DFT results

HSE06+SOC predicts that holes in Y3CuGeS7 (P63) has a peak relaxation-time-normalized power factor at 300 K of 7.4 ×10¹⁰ W/(m K² s), a peak relaxation-time-normalized power factor at 600 K of 13 ×10¹⁰ W/(m K² s) and a peak relaxation-time-normalized power factor at 900 K of 14 ×10¹⁰ W/(m K² s).